First-principles data

Formula, Space group, Theory, Ru 4d contribution to N(E_F) in states per eV per Ru atom, Mn 3d contribution to N(E_F) in states per eV per Mn atom, Si 3p contribution to N(E_F) in states per eV per Si atom
Ru2MnSi, "P4/mmm, No. 123", r²SCAN, 0.37, 0.31, 0.033